Simulation summary

compound  symmetry  theory  unit-cell edge length a [angstrom]  measured
rock-salt NbC  Fm-3m  revTPSS  4.468  a = 4.461 Å (γ, fcc (rock-salt))